HfBe2 (P6/mmm) was studied in r2SCAN+rVV10, where its magnetic moment equals 0.00 μB/formula unit.

Mn2CuGa (P4/mmm) was studied in PBEsol (remark: other calculations of this phase find no net moment), where its total spin moment equals 5.50 μB/formula unit.